DFT results

r²SCAN predicts that the (011) facet of Ba₃MgGeN₄ (Pnna, orthorhombic) (outermost layer Ba, subsurface MgN₂, from the bulk band edges) has a surface ionization energy of 2.32 eV.

HSE06 predicts that the (011) facet of YAgHfS₄ (Imma, orthorhombic) (outermost layer a half layer of Y, subsurface Ag, from the bulk band edges) has a surface ionization energy of 4.60 eV.

HSE06 predicts that the (112̄0) facet of CeTi₂O₆ (P3̄1m, trigonal) (7.6 Å film) has a surface ionization energy of 7.77 eV.

r²SCAN gives the (101) facet of Lu₁₂BiSb₃O₂₈ (C2/m, monoclinic) a surface ionization energy of 6.17 eV.

r2SCAN+rVV10 predicts that the (101) facet of ordered AgIn₀.₅Ga₀.₅Te₂ (I4̄, tetragonal) (outermost layer Te, subsurface Ga, Te and In, from the bulk band edges) has a surface ionization energy of 5.24 eV.

r²SCAN gives the (201̄) facet of LSO (Lu₂SiO₅) (outermost layer O, subsurface O, from the bulk band edges) a surface ionization energy of 6.76 eV.

r²SCAN predicts that the (111̄) facet of Mg₂PdF₈ (C2/m, monoclinic) (outermost layer F, subsurface F, from the bulk band edges) has a surface ionization energy of 10.21 eV.

r2SCAN+D4 gives the (001) facet of Rb₂SbF₅ (Cmcm, orthorhombic) (6.8 Å film) a surface ionization energy of 6.10 eV.

r²SCAN predicts that the (010) surface of WO3 (Pbcm) (ending in half a plane of O over half a plane of O and W, from the bulk band edges) has a surface ionization energy of 7.95 eV.

HSE06 gives the (001) surface of Ba(NO3)Cl (Pnma) (ending in O over N, from the bulk band edges) a surface ionization energy of 7.77 eV.

r2SCAN+U gives the (001) facet of harmunite (CaFe₂O₄) (outermost layer O, subsurface O and Ca, from the bulk band edges) a surface ionization energy of 5.82 eV.

r²SCAN predicts that the (011) facet of LiLa₂NbO₆ (P2₁/c, monoclinic) has a surface ionization energy of 5.39 eV.

N12-SX gives the (010) facet of Al₃BP₃As (Pmm2, orthorhombic) (9.3 Å film) a surface ionization energy of 5.28 eV.

r²SCAN gives the (112̄0) facet of MgNH (P6/m, hexagonal) (outermost layer 2 H, subsurface MgNH, from the bulk band edges) a surface ionization energy of 4.91 eV.

HSE06 gives the (110) surface of Ba3CaSn2 (Ibam) (ending in half a plane of Ba over Ba, from the bulk band edges) a surface ionization energy of 2.15 eV.

PBEsol+SOC predicts that the (101) surface of Gd2O2Te (I4/mmm) (11.2 Å film) has a surface ionization energy of 2.75 eV.

HSE06+D3 predicts that an isolated sheet of VNICl₃ (P1̄, triclinic) (2 layers) has a surface ionization energy of 7.29 eV.

r2SCAN+rVV10 predicts that the (011̄) facet of CuSeO₄·5H₂O (P1̄, triclinic) (outermost layer H (out of SeH), subsurface OH (out of O₂H), O (out of OH), H, H (out of OH), O (out of O₂H), OH, Se (out of SeH) and H, from the bulk band edges) has a surface ionization energy of 6.09 eV.

r²SCAN predicts that the (010) surface of SrSeO3 (Pnma) (ending in O over SrSeO, from the bulk band edges) has a surface ionization energy of 6.71 eV.

r2SCAN+U gives the (100) facet of SrMn₂(PO₄)₂ (P1̄, triclinic) (outermost layer SrMn, subsurface O, O, O, O and MnPO₃, from the bulk band edges) a surface ionization energy of 5.99 eV.

HSE06 gives the (101̄) facet of alpha-Cu₂P₂O₇ (C2/c, monoclinic) (outermost layer O, subsurface O (out of CuO), O (out of PO), P (out of PO), Cu (out of CuO) and O, from the bulk band edges) a surface ionization energy of 9.46 eV.

TASK predicts that the (010) facet of BiAs₃Se₆ (P2₁/m, monoclinic) (7.7 Å film) has a surface ionization energy of 5.38 eV.

r²SCAN predicts that the (010) facet of RbHg₂InTe₄ (I222, orthorhombic) (4.4 Å film) has a surface ionization energy of 5.56 eV.

vdW-DF2 gives the (010) facet of Cd₂ZnTe₃ (Cc, monoclinic) (20.2 Å film) a surface ionization energy of 5.47 eV.